compound	symmetry	case	functional	remark	result	experimental value
monoclinic ZrO2	P21/c	Nb on Zr's site	HSE06	-	transition level above valence band (+1/0) 3.62 eV; transition level below conduction band (+1/0) 1.59 eV; transition level above valence band (0/-1) 4.30 eV; transition level below conduction band (0/-1) 0.90 eV	-
InGa6Sb7	R3	-	GGA-PBEsol	-	formation energy -0.11 eV/atom	-
TiCrN	P4/nmm	-	r²SCAN	-	elastic constant C33 494.7 GPa; elastic constant C44 140.7 GPa; Poisson's ratio (Hill average) 0.248; longitudinal speed of sound in a polycrystal 9.030 km/s; transverse speed of sound in a polycrystal 5.230 km/s; elastic Debye temperature 794.7 K	-
rutile PbO2	-	-	rVV10	-	lattice constant a 5.077 Å; lattice constant c 3.500 Å	a = 4.946, c = 3.379 Å (rutile)
Sc8MnAl2	Immm	-	r²SCAN	-	quadrupole coupling size (Al) 3.04 MHz; highest NQR line (Al) 0.820 MHz	-
NiCuAu	Cmcm	-	r²SCAN	-	quadrupole coupling size (Cu) 5.30 MHz; highest NQR line (Cu) 2.77 MHz	-
InSn	P4/mmm	uniaxially strained by +2% along [100]	optB88-vdW	doubtful: the k-mesh, or the interpolation on it, may be too coarse	lowest optical phonon at the zone centre (negative if imaginary) 22.14 cm⁻¹	-
InAlO3	P6_3/mmc	point defect P_i	r2SCAN, against HSE06's band edges	-	defect's donor level, below the conduction-band bottom 0.90 eV; defect's deepest level, from the nearer band edge 1.50 eV	-
NiGa3	Cmcm	-	r²SCAN	-	permittivity at 633 nm (ε1) -6.8; permittivity at 633 nm (ε2) 37	-
Ta2Si	Pnma	-	r²SCAN	-	states at the Fermi level 0.31 per eV per atom	-
PdCuTe2Se2	P2/m	1/1 SL	HSEsol	-	calculated band gap 0.00 eV	-
a-Y0.6La0.4O1.5 on 4H-SiC	-	-	r2SCAN with hybrid band edges	a learned potential made the glass; this method failed a lab check: barrier for electrons	electron barrier -0.07 eV	-
PtNiCuAl3	P4mm	-	HSE06	-	volume 13.1 Å³/atom	-
Hf0.5Cr0.5N	Fm-3m	random solid solution	r²SCAN	-	mean sizes of spin moments in atomic spheres (Cr) 2.39 μB	-
amorphous Al50Hf50 oxide	-	-	r²SCAN	a learned potential made the glass	static dielectric constant 13.730	-
Rh2(SeO3)3	P6_3/m	-	r²SCAN	-	electron density of states mass 5.3 m_e; effective density of conduction states at 300 K 3e+20 per cm³; distance to the next conduction band 0.04 eV; hole mass 4.1 m_e; hole density of states mass 14 m_e; effective density of valence states at 300 K 1.3e+21 per cm³	-